Computed values

## KC6O3NH2Cl2 (P-1), K_i migration, ion charge: 1, path: the easiest
HSE06 on a learned potential's paths results
barrier height for migration: 0.46 eV

## cadmium(II) telluride, interstitial vanadium diffusion, doubly positive, unpaired electrons: 3
r2SCAN meta-GGA results
remark: The search reached its limit of time before it had tried every likely hop, so a lower path is likelier than usual; By the program's test, r2SCAN's top is a crossing of two electronic states, and not a smooth saddle
three-dimensional migration energy: 0.81 eV

## YOF (R-3m), Br migration by the interstitial mechanism, rhombohedral, charge -1
HSE06 hybrid DFT results
remark: In r2SCAN a form with the displaced host atom further from the guest, or the host further rearranged, lies up to 0.3 eV below the lowest compact form
energy barrier for migration within the (0 0 1) plane: 1.03 eV

## AlPt2Ca2 (C2/c), Ca vacancy hopping, path: the easiest
r2SCAN on a learned potential's paths results
barrier height for migration: 0.84 eV